Calculated properties

DFT-HSE06 predicts that lutetium oxyhydroxide (space group P21/m, no. 11) has a magnetic moment per atom of 0.00 μB per atom.
DFT-r2SCAN predicts that Ga3BAs4 (space group I-42m) has a magnetic moment per atom of 0.00 μB per atom.
r2SCAN+U+rVV10 predicts that CsBaCrCl6 (space group P312, no. 149) has a magnetic moment per atom of 0.33 μB per atom.
DFT-r2SCAN gives platinum diselenide (space group P-3m1, no. 164) a magnetic moment per atom of 0.00 μB per atom.